First-principles data

Calculations on Ca2Mn12P7 [P-6] with DFT-r2SCAN yield an energy above the convex hull of 27 meV atom⁻¹, a cohesive energy Ec of 3.85 eV/atom, a N(EF) of 0.50 per eV per atom, an unenhanced Sommerfeld coefficient γ of 24.6 mJ/(mol K²) and a mass per unit volume of 5.23 g/cm³.
With r2SCAN+U, we obtain for monoclinic LiCeO₂ [P2₁/c, No. 14] a constant-volume heat capacity (Cv, 50 K) of 12.0 J/(mol K), a constant-volume heat capacity (Cv, 100 K) of 34.8 J/(mol K), a constant-volume heat capacity (Cv, 200 K) of 67.2 J/(mol K), a constant-volume heat capacity (Cv, 298 K) of 81.6 J/(mol K), a constant-volume heat capacity (Cv, 600 K) of 94.4 J/(mol K) and a constant-volume heat capacity (Cv, 1000 K) of 98.0 J/(mol K).
Calculations on Hf9Ta2NbO3 [P-3m1] with PBEsol+DMFT yield a Sommerfeld coefficient of 20.11 mJ/(mol K²).
With PBEsol+DMFT, we obtain for tetragonal Ti₃RhPt₂ [P4/mmm, No. 123] a Sommerfeld coefficient of 20.502 mJ/(mol K²).
Calculations on GaTi5Se8 [P1] with DFT-r2SCAN yield an energy above the convex hull of 53 meV atom⁻¹, a cohesive energy Ec of 4.53 eV/atom, a N(EF) of 0.34 per eV per atom, an unenhanced Sommerfeld coefficient γ of 11.3 mJ/(mol K²) and a mass per unit volume of 5.15 g/cm³.
Calculations on amorphous Si₄₃C₂₁N₂₇H₉ (at.%, 2.429 g/cc) with r2SCAN+rVV10 (remark: a learned potential made the glass) yield a vibrational contribution to the entropy at 300 K of 1.25 k_B per atom and a zero point energy EZP of 115 meV atom⁻¹.
Calculations on BaSrPt2Sn4 [Amm2] with DFT-r2SCAN yield an energy above the convex hull of 20 meV atom⁻¹, a cohesive energy Ec of 4.32 eV/atom, a N(EF) of 0.36 per eV per atom, an unenhanced Sommerfeld coefficient γ of 6.80 mJ/(mol K²), a mass per unit volume of 8.54 g/cm³ and a formation energy per atom including spin-orbit coupling of -0.778 eV/atom.
With r2SCAN+rVV10, we obtain for monoclinic LaAcCuSe₄ [P2₁/m, No. 11] an energy above the convex hull of 0.0 meV atom⁻¹, a cohesive energy Ec of 5.06 eV/atom, a N(EF) of 0.08 per eV per atom, an unenhanced Sommerfeld coefficient γ of 1.26 mJ/(mol K²), a mass per unit volume of 6.92 g/cm³ and a formation energy per atom including spin-orbit coupling of -1.772 eV/atom.